Calculations on D019 Fe₃Ge with r²SCAN yield a plasma frequency anisotropy ω_p,mid/ω_p,max along the principal axes of 0.82, a solar absorptance of a flat surface of 40 %, a luminous transmittance in daylight (10 nm film) of 21.3 %, a −ε′/ε″ (555 nm) of 0.00, a reflectance R at λ = 555 nm of 54 % and a ΔR between polarizations at 555 nm of 1 points.

With r²SCAN, we obtain for the hafnium titanium carbide HfTi₅C₃ (space group C2/m) a plasma frequency anisotropy ω_p,mid/ω_p,max along the principal axes of 0.91, a solar absorptance of a flat surface of 51 %, a luminous transmittance in daylight (10 nm film) of 31 %, a −ε′/ε″ (633 nm) of 0.00, a reflectance R at λ = 633 nm of 41 % and a ΔR between polarizations at 633 nm of 14 points.

With r²SCAN, we obtain for Ba₃CuZn₃ intermetallic (space group Imm2) a plasma frequency anisotropy ω_p,mid/ω_p,max along the principal axes of 0.91, a solar absorptance of a flat surface of 34 %, a luminous transmittance in daylight (200 nm film) of 0.00 %, a −ε′/ε″ (555 nm) of 1.14, a reflectance R at λ = 555 nm of 67 % and a ΔR between polarizations at 555 nm of 14 points.

With r²SCAN, we obtain for PdAuO2 (space group C2/m) (remark: only rough, in a semimetal) a plasma frequency anisotropy ω_p,mid/ω_p,max along the principal axes of 0.87.

Calculations on B2 zirconium cobalt with r²SCAN yield a plasma frequency anisotropy ω_p,mid/ω_p,max along the principal axes of 1, a solar absorptance of a flat surface of 49 %, a luminous transmittance in daylight (200 nm film) of 0.00 %, a −ε′/ε″ (555 nm) of 0.00, a reflectance R at λ = 555 nm of 45 % and a ΔR between polarizations at 555 nm of 0 points.

With r²SCAN, we obtain for Zr₂CN (space group R3̄m) a plasma frequency anisotropy ω_p,mid/ω_p,max along the principal axes of 1, a solar absorptance of a flat surface of 42 %, a luminous transmittance in daylight (10 nm film) of 71 %, a −ε′/ε″ (800 nm) of 1.892, a reflectance R at λ = 800 nm of 74 % and a ΔR between polarizations at 800 nm of 8 points.

Calculations on Ca4IrIn (space group C2/c) with r²SCAN yield a plasma frequency anisotropy ω_p,mid/ω_p,max along the principal axes of 0.89, a solar absorptance of a flat surface of 42 %, a luminous transmittance in daylight (10 nm film) of 42 %, a −ε′/ε″ (633 nm) of 0.64, a reflectance R at λ = 633 nm of 62 % and a ΔR between polarizations at 633 nm of 5 points.

With r²SCAN, we obtain for the indium tin telluride InSn₂Te₃ (space group P3̄m1) a plasma frequency anisotropy ω_p,mid/ω_p,max along the principal axes of 0.89, a solar absorptance of a flat surface of 39 %, a luminous transmittance in daylight (10 nm film) of 11 %, a −ε′/ε″ (633 nm) of 0.10, a reflectance R at λ = 633 nm of 70 % and a ΔR between polarizations at 633 nm of 1 points.